Ti3W2O12 in Pbcn, #60 / DFT-r2SCAN / proportion of the positive part of the thermal expansion coefficient α at room temperature cancelled by phonons with Grüneisen parameter γ < 0, from the r2SCAN functional: 377 % / maximum coefficient of linear thermal expansion in any direction at room temperature (r2SCAN): -6.4 ppm/K / lowest principal thermal expansivity at room temperature from r²SCAN: -9.1 ppm/K / r2SCAN linear CTE along the least expanding axis at room temperature: -9.1 ppm/K
Nb2Ni in P42/mnm, #136 / DFT-r2SCAN / proportion of the positive part of the thermal expansion coefficient α at room temperature cancelled by phonons with Grüneisen parameter γ < 0, from the r2SCAN functional: 0.00 % / fully quasi-harmonic mean linear thermal expansivity at room temperature computed with r2SCAN: 7.6 ppm/K / thermal stress σth per kelvin on Si (α from r2SCAN): 1.56 MPa/K
RhGe in Pnma / DFT-r2SCAN / proportion of the positive part of the thermal expansion coefficient α at room temperature cancelled by phonons with Grüneisen parameter γ < 0, from the r2SCAN functional: 2 % / fully quasi-harmonic mean linear thermal expansivity at room temperature computed with r2SCAN: 12.0 ppm/K / Eα² at room temperature (Young's modulus E, mean linear CTE α from r2SCAN): 21.0 J/(m³ K²)